Calculated properties

## ilmenite AgSbO3 (R-3)
r²SCAN results
density: 6.66 g/cm³
energy above competing phases: 16 meV/atom
cohesive energy: 3.89 eV/atom